Calculated properties

We ran HSE on SnCd2GeP4 (001) (space group I-4) (terminated by half a layer of P, with CdGe beneath, from the bulk band edges) and found that its surface ionization potential is 5.74 eV.

We ran Stillinger-Weber (force field) on ZnCd3S2Te2 (space group Pmm2) and found that its cell volume per atom is 27.7 Å^3/atom.

When a film of Fm-3m PtSn2(110) on I-42m Cu2CdGeTe4(001) is calculated with r2SCAN+rVV10, the shortest film–substrate distance is 2.53 Å and the interface dipole potential step ΔV is -0.17 eV.

When ScPtGa (space group P-62m) is calculated with r²SCAN, the computed bandgap is 0.00 eV.

When Sc2HoTl3Te6 (space group C2/m) is calculated with r2SCAN+rVV10, the electron effective mass along a is 0.53 mₑ, the effective electron mass in the b direction is 0.60 mₑ and the effective electron mass along c* is 22 mₑ.

When SnCdPbTe3 (100) (space group Imm2) (4.4 Å thick film) is calculated with DFT-LDA (remark: doubtful: it includes the strain energy of another functional's geometry), the specific surface energy is 0.36 J m-2.

We ran r²SCAN on ZrCaSiO5 (110) (space group C2/c) (O-terminated, with CaSiO, O and O beneath, from the bulk band edges) and found that its surface ionization potential is 7.04 eV.

We ran r²SCAN on PbFe7 (space group I4/mmm) and found that its magnetic moment per atom is 2.33 μB per atom.

When Zn3Ir2Mg2 (space group C2/m) is calculated with r²SCAN, the Re εr at 633 nm wavelength is 4.4 and the Im(ε) at 633 nm is 20.

We ran r²SCAN on Ir5Fe (space group Cmmm) and found that its logarithmic volume derivative of the magnetic moment is 0.94 and its hydrostatic bulk modulus is 325 GPa.

When Cm3CoAl3Ge2 (space group P-62m) is calculated with r²SCAN, the absorptive part of the interband relative permittivity at 3 eV is 21 and the absorptive part of the interband relative permittivity at 5 eV is 10.

When HfMgSb (space group P4/nmm) is calculated with r²SCAN, the free-carrier plasma energy without interband screening is 3.18 eV, the minimum Drude plasma frequency over polarization directions is 1.08 eV, the ħω of the lowest plasmon is 16.56 eV, the solar absorptance αs (opaque) is 57 %, the daylight transmittance of a 10 nm film is 24 % and the width of the hyperbolic frequency range is 0.41 eV.

We ran r2SCAN+rVV10 on Sc2SbTe (space group P63/mmc) and found that its shear modulus G is 42.5 GPa, its modulus of elasticity is 106 GPa, its negative ratio of transverse to axial strain is 0.25, its mass density is 5.58 g/cc, its hydrostatic bulk modulus is 71.6 GPa and its universal anisotropy index A^U is 0.53.

We ran r2SCAN + spin-orbit coupling on conduction electrons in BeCN2 (space group I-4m2) and found that its (PF/τ)_max (300 K) is 12 ×10¹⁰ W/(m K² s), its (PF/τ)_max (600 K) is 45 ×10¹⁰ W/(m K² s) and its (PF/τ)_max (900 K) is 91 ×10¹⁰ W/(m K² s).

When cesium cadmium phosphate (CsCdPO4) (space group P21) is calculated with r²SCAN, the conduction-band Fröhlich electron–phonon coupling constant is 3.51, the polaron binding energy for electrons is 130 meV, the polaron-renormalized electron effective mass is 1.1 mₑ, the Fröhlich coupling constant α for holes is 13.3 and the averaged LO-phonon energy ELO is 35 meV.

When TbCsGeS4 (space group P21) is calculated with r2SCAN+rVV10 (remark: 4f levels left out), the distance to the convex hull is 0.0 meV/atom and the mass density is 4.30 g/cc. As measured, TbCsGeS4 (orthorhombic) has a density of 4.282 g/cm³ (single crystal, calculated from X-ray cell).

We ran r²SCAN on Fe5SiB2 (110) (space group I4/mcm) (terminated by half a layer of B, with Fe4B2 beneath) and found that its electron work function is 4.78 eV.

We ran DFT-LDA on ZnHgBe2Se4 (space group Cm) (remark: doubtful: it includes the strain energy of another functional's geometry) and found that its formation energy from the elements is -0.54 eV per atom.

We ran r²SCAN on potassium chromium disulfide (KCrS2) (space group R-3m) and found that its conduction-band effective mass parallel to the ab plane is 0.56 mₑ and its me* along c is 1.1 mₑ.

We ran HSE on Fe2Cs9O8 (space group C2/c) and found that its computed bandgap is 0.00 eV.

When BaZnSnF6 (space group P3) is calculated with r²SCAN, the electron DOS mass mde is 1.8 mₑ, the effective density of states in the conduction band at room temperature is 6e+19 per cm³, the CB1–CB2 separation is 0.99 eV, the mh* is 3.7 mₑ, the hole density-of-states effective mass is 6.2 mₑ and the hole effective density of states (Nv) at room temperature is 3.9e+20 per cm³.

When Ba4O3 (space group P-43m) (ε_biax = +1.2% in the (111) plane) is calculated with GGA-PBEsol, the lowest Γ-point phonon frequency excluding acoustic modes (imaginary reported as negative) is 76.75 1/cm.

When BaYAgO3 (space group P21/m) is calculated with r²SCAN, the distance to the convex hull is 62 meV/atom, the cohesive energy per atom is 5.50 eV per atom and the mass density is 5.70 g/cc.

When a vacancy on the La sublattice in Bi2La4S9 (space group Pnma) (Wyckoff position 4c at (0.32, 0.25, 0.27)) is calculated with HSE, the charge-state transition level (3+/+) referenced to the VBM is 0.49 eV, the charge-state transition level (3+/+) under the CBM is 1.22 eV, the charge-state transition level (+/-) referenced to the VBM is 0.75 eV, the charge-state transition level (+/-) under the CBM is 0.95 eV, the charge-state transition level (-/3-) referenced to the VBM is 0.83 eV and the charge-state transition level (-/3-) under the CBM is 0.88 eV.